Calculated properties

## BVO4 in #141
GGA-PBEsol results
remark: doubtful
average ε∞: 10.47
long-wavelength index of refraction (isotropic average): 3.236

## In3AlNAs3 in #156
LDA results
cell volume per atom: 22.8 Å^3/atom